First-principles data

DFT (r2SCAN) predicts that orthorhombic Mg$_{5}$Ir$_{2}$Cu in Pbam, no. 55 has a permittivity at 633 nm (ε1) of -8.2 and a permittivity at 633 nm (ε2) of 15.
DFT (r2SCAN) predicts that CeYSeS in R3m has a permittivity at 633 nm (ε1) of -4.3 and a permittivity at 633 nm (ε2) of 5.4.
DFT (r2SCAN) predicts that rhombohedral TiZn$_{7}$ in R$\bar{3}$m, no. 166 has a permittivity at 633 nm (ε1) of 5.4 and a permittivity at 633 nm (ε2) of 32.
DFT (r2SCAN) gives tetragonal CaPtGa$_{3}$ in I4mm, no. 107 a permittivity at 633 nm (ε1) of -16 and a permittivity at 633 nm (ε2) of 20.
DFT (r2SCAN) gives orthorhombic SrAuGa$_{2}$Sn in Imm2, no. 44 a permittivity at 633 nm (ε1) of -1.7 and a permittivity at 633 nm (ε2) of 18.
DFT (r2SCAN) predicts that monoclinic WMoNiP$_{3}$ in C2/m, no. 12 has a permittivity at 633 nm (ε1) of 6.4 and a permittivity at 633 nm (ε2) of 22.
DFT (r2SCAN) gives orthorhombic Sc$_{2}$Cu$_{5}$Al$_{5}$ in Pmmm, no. 47 a permittivity at 633 nm (ε1) of 1.8 and a permittivity at 633 nm (ε2) of 21.
r²SCAN+rVV10 gives Y4Sb3Se in Cmmm a permittivity at 633 nm (ε1) of 9.6 and a permittivity at 633 nm (ε2) of 8.1.